First-principles data

At the GGA-PBEsol level, FeZn5Cd (space group Ama2) shows a unit cell volume of 415.9 Å³, a number of atoms in the cell of 28 and a volume per atom of 14.85 Å³.

According to HISS, HfTi3C2N2 (space group R-3m) has a unit cell volume (hexagonal axes) of 244.2 Å³ and a number of formula units Z of 3.

At the r2SCAN+D3(BJ)-ATM+SOC level, Rb2ThBr2I4 (space group C2/m) shows a unit cell volume of 783.0 Å³, a number of atoms in the cell of 18 and a volume per atom of 43.50 Å³.

At the GGA-PBEsol level, CdInPTe (space group R3m) shows a unit cell volume (hexagonal axes, 12 atoms) of 353.0 Å³.

According to DFT-LDA, LiAuS2 (space group C2/m) has a unit cell volume (Z = 2) of 144.5 Å³.

According to r²SCAN, Y5Rh (space group C2/m) has a unit cell volume of 348.5 Å³ and a number of atoms in the cell of 12.

According to SevenNet-0 (machine-learned potential), L10 CoPd has a unit cell volume of 26.83 Å³ and a number of formula units Z of 1.

According to r²SCAN, In7Te10 (space group R32) has a unit cell volume (hexagonal axes, 102 atoms) of 3876 Å³ and a volume per atom of 38.00 Å³.

According to GGA-PBEsol, GaAlP2 (space group P-4m2) has a unit cell volume of 81.15 Å³ and a number of formula units Z of 1.

At the GGA-PBEsol level, Ag3Co (space group Imm2) shows a unit cell volume (8 atoms) of 121.6 Å³.

According to r²SCAN, Ta5W3 (space group R32) has a unit cell volume (hexagonal axes, Z = 3) of 422.1 Å³.

At the r²SCAN level, Y2ScSi2 (space group P4/mbm) shows a unit cell volume of 223.2 Å³ and a number of atoms in the cell of 10.

According to GGA-PBEsol, Sr2Ir2InSi (space group P4mm) has a unit cell volume of 141.8 Å³ and a number of atoms in the cell of 6.

At the GGA-PBEsol level, TaCu5 (space group P-62m) shows a unit cell volume (Z = 1) of 74.90 Å³.

According to GGA-PBE, Au2SnS3 (space group Imm2) has a unit cell volume of 300.3 Å³ and a number of atoms in the cell of 12.

According to r²SCAN, LaH(CN2) (space group P21/m) has a unit cell volume of 131.2 Å³, a number of atoms in the cell of 10 and a volume per atom of 13.12 Å³.

At the r²SCAN level, α-titanium shows a unit cell volume of 34.60 Å³, a number of atoms in the cell of 2 and a volume per atom of 17.30 Å³.

At the PBE0 level, LaPd2As2 (space group I4/mmm) shows a unit cell volume (10 atoms) of 193.6 Å³.

According to MACE-MPA-0+D3(BJ) (machine-learned potential), hcp krypton has a unit cell volume (2 atoms) of 100.7 Å³ and a volume per atom of 50.37 Å³.

At the r2SCAN+rVV10 level, Si3S4 (space group I-4) shows a unit cell volume of 1530 Å³ and a number of atoms in the cell of 70.

According to PET-OMAD-S (machine-learned potential), NaYBi6 (space group P4/mmm) has a unit cell volume (8 atoms) of 233.0 Å³.

At the r²SCAN level, W2CrO9 (space group P4/mmm) shows a unit cell volume of 159.9 Å³, a number of atoms in the cell of 12 and a volume per atom of 13.32 Å³.

According to r²SCAN, Mg2RhPd2Zn5 (space group P4/mbm) has a unit cell volume of 308.2 Å³ and a number of formula units Z of 2.

According to HSE06+D3, mercury dichloride (HgCl2) (space group Pnma) has a unit cell volume of 324.7 Å³ and a number of formula units Z of 4.